Computed values

formula & space group & method & result \\
\hline
Ba₂Sr₄TiO₈ & I4/mmm, No. 139 & rigid-ion Morse (force field) & unit-cell volume (Z = 2) 552.4 Å³ \\
LiCu₃Al₄O₈ & C2, No. 5 & MACE-MPA-0 (machine-learned potential) & unit-cell volume (32 atoms) 376.4 Å³ \\
NbWS₅ & Pm, No. 6 & r²SCAN+rVV10 & unit-cell volume (42 atoms) 818.6 Å³ \\
Ni₃CuAl₄ & P4/mmm, No. 123 & optPBE-vdW & unit-cell volume (8 atoms) 99.86 Å³ \\
Sc3InAlGaN6 & Cm & DFT-PBEsol & unit-cell volume 255.5 Å³; number of atoms in the cell 24 \\
K2Ca2SbBi & P4mm & DFT (r2SCAN) & unit-cell volume 239.7 Å³; number of formula units Z 1 \\
ordered Si₀.₂₅Ge₀.₇₅ & P3m1, No. 156 & rev-vdW-DF2 & unit-cell volume 92.25 Å³; number of atoms in the cell 4; volume per atom 23.06 Å³ \\
CuAgB₂O₄ & C2, No. 5 & vdW-DF3-opt2 & unit-cell volume (16 atoms) 184.6 Å³ \\